At the r²SCAN level, TcSb in P213 shows a volume of 18 Å³/atom.

At the r2SCAN+U level, Pu2Cs2Cl7 in Cmmm shows a states at the Fermi level per eV per atom of its element (Pu 6d) of 0.043, a states at the Fermi level per eV per atom of its element (Pu 5f) of 4.00 and a states at the Fermi level per eV per atom of its element (Cl 3p) of 0.025.

At the r²SCAN level, Al3PtPd3Ge in R3 shows an electrons per atom (filled shells, Pd 4d) of 9.3, a band centre from the Fermi level (filled shells, Pd 4d) of -4.36 eV, an electrons per atom (filled shells, Pt 5d) of 9.0, a band centre from the Fermi level (filled shells, Pt 5d) of -4.60 eV, an electrons per atom (filled shells, Al 3p) of 2.1 and a band centre from the Fermi level (filled shells, Al 3p) of -4.80 eV.

According to r2SCAN+rVV10, a (0001)-oriented surface of Lu3Pb2Li3Te8 in R-3m has a surface energy of 0.4 J/m2.

According to r2SCAN with the coupling to phonons, Cu3Li4 in P6/mmm (spin-orbit: if heavy) has a Sommerfeld coefficient γ in r2SCAN, with any correction for spin-orbit coupling of 7.23 mJ/(mol K²).

According to WC, BiInAg4 in F-43m has a volume of 20 Å³/atom.

According to HSE06, ZrLa3K3S8 in R-3m has a calculated least direct gap of 2.97 eV and a calculated band gap with spin-orbit coupling of 2.93 eV.

According to r²SCAN, ZnNi2Sr2 in C2/c has a permittivity at 633 nm (ε1) of -5.4 and a permittivity at 633 nm (ε2) of 13.

At the the study of doping limits (r2SCAN, against HSE06's band edges) level, Sn2BeMgAs4 in I-4 shows a n-type doping limit below the conduction-band bottom of -0.065 eV and a p-type doping limit above the valence-band top of 0.29 eV.

According to r2SCAN+rVV10, TiTlLiTe3 in P21/m has a field gradient Vzz (Li) of -0.028 ×10²¹ V/m², a field gradient's asymmetry (Li) of 0.51, a quadrupole coupling size (Li) of 0.027 MHz, a highest NQR line (Li) of 0.014 MHz, a field gradient Vzz (Tl) of 6.11 ×10²¹ V/m² and a field gradient's asymmetry (Tl) of 0.29.

According to PBEsol, a (101)-oriented surface of AlHf4P in P4/mcc (8.2 Å film) has a surface energy of 2.1 J/m2.

At the r²SCAN level, Nb2TaTi5 in Cm shows a permittivity at 633 nm (ε1) of -1.0 and a permittivity at 633 nm (ε2) of 19.

According to MEAM (force field), a (001)-oriented surface of PdV in P4/nmm (5.9 Å film) has a surface energy of 2.4 J/m2.

At the r²SCAN level, CrCoRh4Ga2 in P4/mmm shows an interband ε2 (0.5 eV) of 26, an interband ε2 (0.75 eV) of 33, an interband ε2 (1 eV) of 41, an interband ε2 (1.25 eV) of 41, an interband ε2 (1.5 eV) of 36 and an interband ε2 (2 eV) of 26.

According to r²SCAN, TiPbLi4O6 in C2 has a volume of 10 Å³/atom.

According to GW (G0W0@r2SCAN), ordered Hg0.4Cd0.4Zn0.2Te in I-4m2 has a calculated band gap of 0.9 eV.

According to r2SCAN+rVV10 with HSE06 band edges, a vertical BN/PtSe2 heterostructure of monolayers has an electron barrier from the lower sheet into the upper of 3.02 eV.

According to r²SCAN, Al9Ir2 in P21/c has a mean Bader charge (Ir) of -5.67 e and a mean Bader charge (Al) of 1.26 e.

According to r²SCAN, Pd2Fe2Zr2HfAs4 in Pm has an elastic constant (C44) of 60.9 GPa, an elastic constant (C55) of 54.5 GPa, an elastic constant (C66) of 81.8 GPa, an elastic constant (C15) of -1.5 GPa, an elastic constant (C25) of -4.2 GPa and an elastic constant (C35) of -10.2 GPa.

According to r2SCAN+rVV10, a-Ga0.1Si0.28Se0.62 (remark: a learned potential made the glass) has a density of 3.610 g/cm³, a Young's modulus of 21.259 GPa, a mean coordination of 2.813, a mean bond length of 2.334 Å and a formation energy of -0.402 eV/atom.

According to r2SCAN+U shifted to the HSE06 gap, Magnéli phase V6O11 has a refractive index at long wavelengths of 2.88, an electronic permittivity of 8.30, a refractive index at 589 nm of 3.36, a birefringence at long wavelengths of 0.388, a birefringence at 589 nm of 0.351 and an onset of direct absorption at 1 per μm of 1.56 eV.

At the r2SCAN+U level, GeVO4 in I-4 shows an elastic constant (C16) of 1.2 GPa.

According to r²SCAN, LaRu2P in Cmcm has a mean Bader charge (La) of 1.49 e, a mean Bader charge (Ru) of -0.48 e and a mean Bader charge (P) of -0.53 e.

According to r2SCAN+rVV10, C7H15B10CoS2 in P-1 has an other spins edge below the valence band top of 0.02 eV and an other spins edge above the conduction band bottom of 0.32 eV.

At the r²SCAN level, GaIn2AgSc4 in R-3m shows an energy of formation of -0.5 eV/atom.

At the r2SCAN + SOC level, Ga3PTe3 in Cm (remark: The undoped crystal's own electrons and holes change the coefficient by 10 μV/K or more up to 10¹⁹ per cm³ at 300 K, up to 10²⁰ at 600 K and up to 10²⁰ at 900 K, and the second set's often at heavier doping and lower temperature too. Those values, of which some even have their sign reversed, hang on the gap, and on giving electrons and holes the same relaxation time. r2SCAN usually makes a gap too narrow. HSE06 gives these bands a gap of 0.38 eV) shows a undoped conductivity over relaxation time (300 K) of 0.48 ×10¹⁸ per Ω m s, a undoped conductivity over relaxation time (600 K) of 2.4 ×10¹⁸ per Ω m s and a undoped conductivity over relaxation time (900 K) of 5.9 ×10¹⁸ per Ω m s.

At the r2SCAN+U level, AgFeC2O6 in R-3 shows a Curie Weiss temperature of -94 K.

At the r2SCAN+U+rVV10 level, MoLi2Br6 in R-3 shows a hole mass (in the ab plane) of 2.2 m_e and a hole mass (along c) of 1.5 m_e.

According to r2SCAN+rVV10, C11H14O8 in P21 has an energy above hull of 244 meV/atom, a cohesive energy of 4.75 eV/atom and a density of 1.49 g/cm³.

According to r²SCAN, K4Pa3Si4O17 in C2/m has an other spins edge below the valence band top of 3.63 eV and an other spins edge above the conduction band bottom of 0.50 eV.

At the r²SCAN level, Sn2Ir2Sr in I4/mmm shows an interband ε2 (3 eV) of 13 and an interband ε2 (5 eV) of 6.2.

At the DD-RSH-CAM level, cesium hexabromotantalate(V) in R-3 shows a calculated smallest direct gap of 4.006 eV.